| crystal | space group | system | functional | remark | result |
|---|---|---|---|---|---|
| Cd2At3Br | Pmm2 | - | r2SCAN shifted to the HSE06 gap with spin–orbit coupling | - | calculated onset–gap separation (E_onset − E_gap) 0.10 eV; direct absorption edge (α = 10 μm⁻¹) 2.64 eV; absorption coefficient at 589 nm from direct transitions 4.9 per μm; photovoltaic efficiency limit of a 0.5 μm film from direct optical transitions 29.3 % |
| triclinic CuP4S3Br | #2 | - | r2SCAN+rVV10 | - | hull distance 0.0 meV per atom; atomization energy per atom 3.48 eV/atom; mass density 2.87 g cm⁻³ |
| tetragonal MgHf2Ag | #99 | - | r²SCAN | - | average volume per atom 21 Å³/atom |
| PbSe | Cmcm | electrons | r2SCAN with spin–orbit coupling | The undoped crystal's own electrons and holes change the coefficient by 10 μV/K or more up to 10¹⁹ per cm³ at 900 K, and the second set's often at heavier doping and lower temperature too. Those values hang on the gap, and on giving electrons and holes the same relaxation time. r2SCAN usually makes a gap too narrow. HSE06 gives these bands a gap of 0.88 eV | maximum S²σ/τ at 300 K for abs(S) ≥ 100 μV/K 18 ×10¹⁰ W/(m K² s) |